Simulation summary

| Crystal | Space group | Method | Remark | Result |
|---|---|---|---|---|
| Zr10WSb5 | I422 | DFT (r2SCAN) | - | number of electrons in occupied 4d states per Zr atom 3.2; centroid of the occupied Zr 4d PDOS (E_F = 0) -1.76 eV; number of electrons in occupied 5d states per W atom 5.0; centroid of the occupied W 5d PDOS (E_F = 0) -2.01 eV; number of electrons in occupied 5s states per Sb atom 1.5; centroid of the occupied Sb 5s PDOS (E_F = 0) -10.27 eV |
| half-Heusler MnAuSb | - | DFT (r2SCAN) | - | Fermi-level DOS projected onto Mn 3d orbitals (per eV per Mn atom) 0.057; Fermi-level DOS projected onto Au 5d orbitals (per eV per Au atom) 0.015; Fermi-level DOS projected onto Sb 5s orbitals (per eV per Sb atom) 0.014; Fermi-level DOS projected onto Sb 5p orbitals (per eV per Sb atom) 0.034 |
| amorphous Nb0.6Ta0.4O2.5/Si heterojunction | - | r2SCAN with hybrid band edges | a learned potential made the glass; this method failed its lab check | ΔE_c (Nb0.6Ta0.4O2.5 relative to Si) 0.249 eV; ΔE_v (Si relative to Nb0.6Ta0.4O2.5) 3.689 eV |
| Ti3CrIr2 | Cmmm | DFT (r2SCAN) | - | mean Bader atomic volume of titanium 9.3 Å³; mean Bader atomic volume of chromium 14.6 Å³; mean Bader atomic volume of iridium 21.8 Å³ |